Computed values

Compound; Space group; Theory; Average volume per atom [Å^3/atom]
YAgW2O8; P-1; r²SCAN; 12.9
Sr5Al4; C2/m; r²SCAN; 34.9